Formula & Symmetry & Theory & Volume of the conventional unit cell [Å³] & Number of formula units Z \\
\hline
MnAuNbS$_{4}$ & P4/nmm & r2SCAN+rVV10 & 267.7 & 2 \\